{"compound": "Ta2CN", "space_group": "P63/mmc", "method": "DFT (r2SCAN)", "volume of the unit cell (8 atoms) [Å³]": 88.80}